Task: estimate the r²SCAN + spin-orbit coupling result for electron carriers in orthorhombic ZrGeTeSe$_{3}$ (space group Cmc2$_{1}$) (remark: The undoped crystal's own electrons and holes change the coefficient by 10 μV/K or more up to 10¹⁸ per cm³ at 600 K and up to 10¹⁹ at 900 K, and the second set's often at heavier doping and lower temperature too. Those values hang on the gap, and on giving electrons and holes the same relaxation time. r2SCAN usually makes a gap too narrow. HSE06 gives these bands a gap of 0.86 eV).
Answer: highest power factor over relaxation time (300 K) 8.3 ×10¹⁰ W/(m K² s), highest power factor over relaxation time (600 K) 20 ×10¹⁰ W/(m K² s) and highest power factor over relaxation time (900 K) 28 ×10¹⁰ W/(m K² s)

Q: What does r²SCAN + spin-orbit coupling give for electron carriers in orthorhombic Cu$_{2}$ZnGeSe$_{2}$S$_{2}$ (space group Pmn2$_{1}$) (remark: The undoped crystal's own electrons and holes change the coefficient by 10 μV/K or more up to 10¹⁸ per cm³ at 900 K, and the second set's often at heavier doping and lower temperature too. Those values hang on the gap, and on giving electrons and holes the same relaxation time. r2SCAN usually makes a gap too narrow. HSE06 gives these bands a gap of 1.45 eV)?
A: The highest power factor over relaxation time (with a coefficient of at least 100 microvolt per K, 300 K) is 1.4 ×10¹⁰ W/(m K² s) and the highest power factor over relaxation time (with a coefficient of at least 100 microvolt per K, 600 K) is 14 ×10¹⁰ W/(m K² s).

Q: What does r²SCAN + spin-orbit coupling give for electron carriers in monoclinic BiTeO$_{4}$ (space group C2)?
A: The highest power factor over relaxation time (with a coefficient of at least 100 microvolt per K, 300 K) is 8.1 ×10¹⁰ W/(m K² s).

Q: What does r²SCAN + spin-orbit coupling give for p-type conduction in rhombohedral Mg$_{2}$AlSbO$_{6}$ (space group R3)?
A: The highest power factor over relaxation time (300 K) is 20 ×10¹⁰ W/(m K² s), the highest power factor over relaxation time (600 K) is 37 ×10¹⁰ W/(m K² s) and the highest power factor over relaxation time (900 K) is 42 ×10¹⁰ W/(m K² s).

Task: estimate the r²SCAN + spin-orbit coupling result for electron carriers in tetragonal Mg$_{2}$SnGeP$_{4}$ (space group I$\bar{4}$).
Answer: highest power factor over relaxation time (300 K) 15 ×10¹⁰ W/(m K² s), highest power factor over relaxation time (600 K) 48 ×10¹⁰ W/(m K² s) and highest power factor over relaxation time (900 K) 80 ×10¹⁰ W/(m K² s)

Task: estimate the HSE06 + spin-orbit coupling result for electrons in X2-Y2SiO5 (space group C2/c).
Answer: highest power factor over relaxation time (300 K) 3.0 ×10¹⁰ W/(m K² s), highest power factor over relaxation time (600 K) 7.7 ×10¹⁰ W/(m K² s) and highest power factor over relaxation time (900 K) 12 ×10¹⁰ W/(m K² s)

Task: estimate the r²SCAN + spin-orbit coupling result for electron carriers in albite NaAlSi$_{3}$O$_{8}$.
Answer: highest power factor over relaxation time (300 K) 3.0 ×10¹⁰ W/(m K² s), highest power factor over relaxation time (600 K) 8.2 ×10¹⁰ W/(m K² s) and highest power factor over relaxation time (900 K) 15 ×10¹⁰ W/(m K² s)

Q: What does HSE06 + spin-orbit coupling give for p-type conduction in trigonal CaAlSiH (space group P3m1)?
A: The highest power factor over relaxation time (with a coefficient of at least 100 microvolt per K, 300 K) is 2.8 ×10¹⁰ W/(m K² s) and the highest power factor over relaxation time (with a coefficient of at least 100 microvolt per K, 600 K) is 12 ×10¹⁰ W/(m K² s).

Q: What does r²SCAN + spin-orbit coupling give for p-type conduction in tetragonal Ga$_{2}$AlSb$_{3}$ (space group I$\bar{4}$m2) (remark: The undoped crystal's own electrons and holes change the coefficient by 10 μV/K or more up to 10¹⁹ per cm³ at 900 K, and the second set's often at heavier doping and lower temperature too. Those values hang on the gap, and on giving electrons and holes the same relaxation time. r2SCAN usually makes a gap too narrow. HSE06 gives these bands a gap of 0.96 eV)?
A: The highest power factor over relaxation time (with a coefficient of at least 100 microvolt per K, 600 K) is 15 ×10¹⁰ W/(m K² s) and the highest power factor over relaxation time (with a coefficient of at least 100 microvolt per K, 900 K) is 34 ×10¹⁰ W/(m K² s).

Q: What does r²SCAN + spin-orbit coupling give for p-type conduction in orthorhombic NbNiTe$_{5}$ (space group Cmcm) (remark: The undoped crystal's own electrons and holes change the coefficient by 10 μV/K or more up to 10²¹ per cm³ at 300 K, up to 10²¹ at 600 K and up to 10²¹ at 900 K, and the second set's often at heavier doping and lower temperature too. Those values, of which some even have their sign reversed, hang on the overlap, and on giving electrons and holes the same relaxation time. r2SCAN can close a real gap. HSE06 gives these bands no gap)?
A: The highest power factor over relaxation time (900 K) is 9.5e-05 ×10¹⁰ W/(m K² s).

Task: estimate the r²SCAN + spin-orbit coupling result for holes in CdZnTe2 (space group R3m).
Answer: highest power factor over relaxation time (300 K) 5.2 ×10¹⁰ W/(m K² s), highest power factor over relaxation time (600 K) 16 ×10¹⁰ W/(m K² s) and highest power factor over relaxation time (900 K) 29 ×10¹⁰ W/(m K² s)

Task: estimate the r²SCAN + spin-orbit coupling result for electron carriers in rhombohedral Rb$_{2}$BaMo$_{2}$O$_{8}$ (space group R$\bar{3}$m).
Answer: highest power factor over relaxation time (300 K) 11 ×10¹⁰ W/(m K² s), highest power factor over relaxation time (600 K) 14 ×10¹⁰ W/(m K² s) and highest power factor over relaxation time (900 K) 14 ×10¹⁰ W/(m K² s)

Task: estimate the r²SCAN + spin-orbit coupling result for p-type conduction in tetragonal Hf$_{2}$Ni$_{2}$GaSb (space group I$\bar{4}$2d) (remark: The undoped crystal's own electrons and holes change the coefficient by 10 μV/K or more up to 10¹⁹ per cm³ at 600 K and up to 10²⁰ at 900 K, and the second set's often at heavier doping and lower temperature too. Those values, of which some even have their sign reversed, hang on the gap, and on giving electrons and holes the same relaxation time. HSE06 gives these bands a gap of 0.50 eV).
Answer: highest power factor over relaxation time (300 K) 18 ×10¹⁰ W/(m K² s), highest power factor over relaxation time (600 K) 40 ×10¹⁰ W/(m K² s) and highest power factor over relaxation time (900 K) 52 ×10¹⁰ W/(m K² s)

Task: estimate the r²SCAN + spin-orbit coupling result for p-type conduction in tetragonal LuOBr (space group P4/nmm).
Answer: highest power factor over relaxation time (300 K) 7.9 ×10¹⁰ W/(m K² s), highest power factor over relaxation time (600 K) 18 ×10¹⁰ W/(m K² s) and highest power factor over relaxation time (900 K) 32 ×10¹⁰ W/(m K² s)

Task: estimate the r²SCAN + spin-orbit coupling result for holes in wurtzite AlP (space group P63mc).
Answer: highest power factor over relaxation time (300 K) 9.2 ×10¹⁰ W/(m K² s), highest power factor over relaxation time (600 K) 31 ×10¹⁰ W/(m K² s) and highest power factor over relaxation time (900 K) 58 ×10¹⁰ W/(m K² s)

Task: estimate the r²SCAN + spin-orbit coupling result for holes in Cs2NaHoCl6 (space group Fm-3m).
Answer: highest power factor over relaxation time (300 K) 25 ×10¹⁰ W/(m K² s), highest power factor over relaxation time (600 K) 37 ×10¹⁰ W/(m K² s) and highest power factor over relaxation time (900 K) 42 ×10¹⁰ W/(m K² s)

Q: What does r²SCAN + spin-orbit coupling give for electrons in SrBe3O4 (space group P-62c)?
A: The highest power factor over relaxation time (300 K) is 2.9 ×10¹⁰ W/(m K² s), the highest power factor over relaxation time (600 K) is 8.0 ×10¹⁰ W/(m K² s) and the highest power factor over relaxation time (900 K) is 15 ×10¹⁰ W/(m K² s).

Q: What does HSE06 + spin-orbit coupling give for electron carriers in cubic TaRuAs (space group F$\bar{4}$3m)?
A: The highest power factor over relaxation time (300 K) is 17 ×10¹⁰ W/(m K² s), the highest power factor over relaxation time (600 K) is 56 ×10¹⁰ W/(m K² s) and the highest power factor over relaxation time (900 K) is 100 ×10¹⁰ W/(m K² s).

Q: What does HSE06 + spin-orbit coupling give for holes in SrTi(AsO4)2 (space group C2/m)?
A: The highest power factor over relaxation time (300 K) is 14 ×10¹⁰ W/(m K² s), the highest power factor over relaxation time (600 K) is 25 ×10¹⁰ W/(m K² s) and the highest power factor over relaxation time (900 K) is 32 ×10¹⁰ W/(m K² s).

Task: estimate the HSE06 + spin-orbit coupling result for electron carriers in monoclinic Cu$_{2}$ZnSiTeS$_{3}$ (space group Cm).
Answer: highest power factor over relaxation time (300 K) 4.9 ×10¹⁰ W/(m K² s), highest power factor over relaxation time (600 K) 21 ×10¹⁰ W/(m K² s) and highest power factor over relaxation time (900 K) 42 ×10¹⁰ W/(m K² s)

Task: estimate the HSE06 + spin-orbit coupling result for holes in CrO3 (space group Ama2).
Answer: highest power factor over relaxation time (300 K) 24 ×10¹⁰ W/(m K² s), highest power factor over relaxation time (600 K) 42 ×10¹⁰ W/(m K² s) and highest power factor over relaxation time (900 K) 51 ×10¹⁰ W/(m K² s)

Q: What does r²SCAN + spin-orbit coupling give for p-type conduction in triclinic CaWON$_{2}$ (space group P1) (remark: The undoped crystal's own electrons and holes change the coefficient by 10 μV/K or more up to 10¹⁸ per cm³ at 900 K, and the second set's often at heavier doping and lower temperature too. Those values hang on the gap, and on giving electrons and holes the same relaxation time. r2SCAN usually makes a gap too narrow. HSE06 gives these bands a gap of 1.62 eV)?
A: The highest power factor over relaxation time (300 K) is 11 ×10¹⁰ W/(m K² s), the highest power factor over relaxation time (600 K) is 24 ×10¹⁰ W/(m K² s) and the highest power factor over relaxation time (900 K) is 31 ×10¹⁰ W/(m K² s).

Task: estimate the r²SCAN + spin-orbit coupling result for electron carriers in tetragonal WOCl$_{4}$ (space group I4).
Answer: highest power factor over relaxation time (300 K) 6.2 ×10¹⁰ W/(m K² s), highest power factor over relaxation time (600 K) 11 ×10¹⁰ W/(m K² s) and highest power factor over relaxation time (900 K) 11 ×10¹⁰ W/(m K² s)

Task: estimate the HSE06 + spin-orbit coupling result for p-type conduction in hexagonal BaAgSb (space group P6$_{3}$/mmc).
Answer: highest power factor over relaxation time (with a coefficient of at least 100 microvolt per K, 300 K) 1.7 ×10¹⁰ W/(m K² s), highest power factor over relaxation time (with a coefficient of at least 100 microvolt per K, 600 K) 5.1 ×10¹⁰ W/(m K² s) and highest power factor over relaxation time (with a coefficient of at least 100 microvolt per K, 900 K) 14 ×10¹⁰ W/(m K² s)

Task: estimate the HSE06 + spin-orbit coupling result for electron carriers in monoclinic ZnSeO$_{3}$·H$_{2}$O (space group P2$_{1}$/c).
Answer: highest power factor over relaxation time (300 K) 12 ×10¹⁰ W/(m K² s), highest power factor over relaxation time (600 K) 17 ×10¹⁰ W/(m K² s) and highest power factor over relaxation time (900 K) 18 ×10¹⁰ W/(m K² s)

Q: What does HSE06 + spin-orbit coupling give for electrons in ScIr3Si7 (space group R-3c)?
A: The highest power factor over relaxation time (300 K) is 10 ×10¹⁰ W/(m K² s), the highest power factor over relaxation time (600 K) is 26 ×10¹⁰ W/(m K² s) and the highest power factor over relaxation time (900 K) is 33 ×10¹⁰ W/(m K² s).

Task: estimate the HSE06 + spin-orbit coupling result for electrons in TlBiS2 (space group R-3m).
Answer: highest power factor over relaxation time (300 K) 4.8 ×10¹⁰ W/(m K² s), highest power factor over relaxation time (600 K) 18 ×10¹⁰ W/(m K² s) and highest power factor over relaxation time (900 K) 38 ×10¹⁰ W/(m K² s)

Q: What does r²SCAN + spin-orbit coupling give for holes in ZnSe (space group Fm-3m) (remark: The undoped crystal's own electrons and holes change the coefficient by 10 μV/K or more up to 10²¹ per cm³ at 300 K, up to 10²¹ at 600 K and up to 10²¹ at 900 K, and the second set's often at heavier doping and lower temperature too. Those values hang on the overlap, and on giving electrons and holes the same relaxation time. r2SCAN can close a real gap. HSE06 gives these bands no gap)?
A: The highest power factor over relaxation time (300 K) is 40 ×10¹⁰ W/(m K² s), the highest power factor over relaxation time (600 K) is 77 ×10¹⁰ W/(m K² s) and the highest power factor over relaxation time (900 K) is 90 ×10¹⁰ W/(m K² s).

Q: What does HSE06 + spin-orbit coupling give for electrons in TiCoP (space group Pnma)?
A: The highest power factor over relaxation time (300 K) is 4.3 ×10¹⁰ W/(m K² s), the highest power factor over relaxation time (600 K) is 9.7 ×10¹⁰ W/(m K² s) and the highest power factor over relaxation time (900 K) is 11 ×10¹⁰ W/(m K² s).

Q: What does HSE06 + spin-orbit coupling give for electron carriers in monoclinic In$_{4}$P$_{6}$N$_{12}$S (space group Cm)?
A: The highest power factor over relaxation time (300 K) is 9.1 ×10¹⁰ W/(m K² s), the highest power factor over relaxation time (600 K) is 17 ×10¹⁰ W/(m K² s) and the highest power factor over relaxation time (900 K) is 20 ×10¹⁰ W/(m K² s).

Q: What does r²SCAN + spin-orbit coupling give for electron carriers in tetragonal YbGa$_{5}$ (space group I4/mmm) (remark: The undoped crystal's own electrons and holes change the coefficient by 10 μV/K or more up to 10²¹ per cm³ at 300 K, up to 10²¹ at 600 K and up to 10²¹ at 900 K, and the second set's often at heavier doping and lower temperature too. Those values hang on the overlap, and on giving electrons and holes the same relaxation time. r2SCAN can close a real gap)?
A: The highest power factor over relaxation time (300 K) is 21 ×10¹⁰ W/(m K² s).

Q: What does HSE06 + spin-orbit coupling give for electron carriers in monoclinic ordered Mg$_{0.5}$Cd$_{0.5}$O (space group Cm)?
A: The highest power factor over relaxation time (300 K) is 2.2 ×10¹⁰ W/(m K² s), the highest power factor over relaxation time (600 K) is 6.2 ×10¹⁰ W/(m K² s) and the highest power factor over relaxation time (900 K) is 11 ×10¹⁰ W/(m K² s).